First-principles data

compound	symmetry	method	remark	result
Mo4Ta2NbHf	P4/mmm, no. 123	r²SCAN	-	unit cell volume 135.8 Å³; number of atoms in the cell 8
AlLuGeO5	Pbam, no. 55	r²SCAN	-	unit cell volume (32 atoms) 329.6 Å³
La3YO6	Pm	PBEsol	-	unit cell volume (10 atoms) 153.1 Å³
SnGe2Te3	Cm	PET-MAD-S 1.6 (machine-learned potential)	-	unit cell volume (Z = 2) 358.2 Å³; volume per atom 29.85 Å³
LiPSe2	Cc, no. 9	r²SCAN+D3(BJ)	-	unit cell volume 335.3 Å³; number of atoms in the cell 16
ordered Zn4Al0.5Ga0.5	C2/m, no. 12	r²SCAN	-	unit cell volume (20 atoms) 296.3 Å³; volume per atom 14.82 Å³
hexagonal CdS	-	r²SCAN	-	unit cell volume 101.6 Å³; number of atoms in the cell 4
RuLaBa2O6	P-1, no. 2	SevenNet-0 (machine-learned potential)	-	unit cell volume 161.4 Å³; number of atoms in the cell 10
Rb2Na2SeTe	P4mm	r²SCAN+D3(BJ)	-	unit cell volume (6 atoms) 199.6 Å³
PuKRb2F6	P21/c, no. 14	r²SCAN	-	unit cell volume (Z = 2) 415.8 Å³; volume per atom 20.79 Å³
MoPH	P-6m2, no. 187	PBE	-	unit cell volume 67.67 Å³; number of formula units Z 2
TaAu3Se4	Ima2, no. 46	PBEsol	-	unit cell volume (32 atoms) 730.0 Å³
Zr3HfCN3	P3m1, no. 156	r²SCAN+SOC	-	unit cell volume 97.62 Å³; number of formula units Z 1; volume per atom 12.20 Å³
Si5Ge3	P-43m	PBE	-	unit cell volume 173.4 Å³; number of formula units Z 1; volume per atom 21.68 Å³
V2Ga4O9	P-3c1, no. 165	HSE06	-	unit cell volume (30 atoms) 294.3 Å³; volume per atom 9.810 Å³
Ca3GeO5	P-43m, no. 215	r²SCAN+rVV10	-	unit cell volume (Z = 1) 128.7 Å³
Mg3BaO4	Cmmm, no. 65	MACE-MPA-0 (machine-learned potential)	-	unit cell volume 204.3 Å³; number of formula units Z 2
Ta4Ge	C2	r²SCAN	-	unit cell volume (160 atoms) 2814 Å³
Sn2In9Sr3	Immm, no. 71	r²SCAN	-	unit cell volume 810.3 Å³; number of formula units Z 2
Ni10USi2	P4/nmm, no. 129	r²SCAN	-	unit cell volume 303.2 Å³; number of formula units Z 2; volume per atom 11.66 Å³
PdLuLi2	F-43m, no. 216	r²SCAN	-	unit cell volume (16 atoms) 289.9 Å³
ZrTaC2	P4/mmm, no. 123	r²SCAN	-	unit cell volume (Z = 1) 47.90 Å³
Sb2O3	Fd-3m	RPBE	it relaxed far from the starting structure	unit cell volume 2280 Å³; number of formula units Z 16
GeSb3	R-3m, no. 166	SevenNet-l3i5 (machine-learned potential)	-	unit cell volume (hexagonal axes) 713.4 Å³; number of atoms in the cell 24; volume per atom 29.73 Å³
Fe6PtPdNi2	P4mm	MACE-MPA-0 (machine-learned potential)	-	unit cell volume (Z = 1) 126.7 Å³
HfTi3AuZn	Cm	PET-OMat-S (machine-learned potential)	-	unit cell volume 212.6 Å³; number of formula units Z 2
PdSrCl4	I4/mcm, no. 140	PBEsol	-	unit cell volume 590.7 Å³; number of formula units Z 4
Y4SbTe2Se	P2/m, no. 10	r²SCAN+rVV10	-	unit cell volume (8 atoms) 222.6 Å³; volume per atom 27.82 Å³
Sn3HgPb2S6	C2/m, no. 12	PBEsol	-	unit cell volume (Z = 2) 582.9 Å³
PbPtSeTe	Pmn21, no. 31	rVV10	-	unit cell volume 217.8 Å³; number of atoms in the cell 8
GaCaLi	P-6m2, no. 187	r²SCAN+SOC	-	unit cell volume (9 atoms) 209.6 Å³; volume per atom 23.29 Å³
ordered Sn0.75Ge0.25Te	R3m, no. 160	r²SCAN+rVV10	-	unit cell volume (hexagonal axes) 748.3 Å³; number of atoms in the cell 24; volume per atom 31.18 Å³